Calculated properties

Cu₃Pt₄Si(001) surface (space group #139) by the study of adsorption in the RPA (on RPBE's orbitals and structures) -> ΔE_RPA(top − best non-top site) for CO -0.07 eV